First-principles data

formula	symmetry	case	method	remark	result
C12H11ClN4O4	P-1	-	r²SCAN+rVV10	-	ΔH_f -0.23 eV/atom
MnGa(001) on MgAl2O4(110), lattice match 2	-	-	r²SCAN+rVV10	this method failed a lab check: work of separation	work of interfacial separation 1.50 J/m2
V6CoPd	Pm-3	-	r2SCAN meta-GGA	-	compression modulus 211 GPa
CoPd3	P4/mmm	-	r2SCAN meta-GGA	-	mean atomic volume 14.1 Å3/atom
C12H14Cl2N2Sn	P21/c	-	r²SCAN+rVV10	-	Bader partial charge averaged over N sites -1.37 e; Bader partial charge averaged over H sites 0.08 e; Bader partial charge averaged over Sn sites 1.90 e; Bader partial charge averaged over C sites 0.10 e; Bader partial charge averaged over Cl sites -0.72 e
β1-K2ThF6	-	electrons in the conduction band	HSE06 with spin–orbit coupling	-	Seebeck coefficient S at T = 900 K and doping concentration 1e+18 cm⁻³ -669 uV/K; Seebeck coefficient S at T = 900 K and doping concentration 1e+19 cm⁻³ -471 uV/K; Seebeck coefficient S at T = 900 K and doping concentration 1e+20 cm⁻³ -276 uV/K; Seebeck coefficient S at T = 900 K and doping concentration 1e+21 cm⁻³ -99 uV/K
orthorhombic SnF2(001) surface	-	outermost layer F, subsurface Sn	r2SCAN meta-GGA	-	tensile surface stress τ averaged over in-plane directions 0.0 N/m
NaCaB5O6(OH)6·5H2O	P-1	-	r²SCAN+rVV10	-	elastic stiffness C24 -6.4 GPa; elastic stiffness C25 1.2 GPa; elastic stiffness C26 4.9 GPa; elastic stiffness C34 -1.1 GPa; elastic stiffness C35 0.5 GPa; elastic stiffness C36 4.0 GPa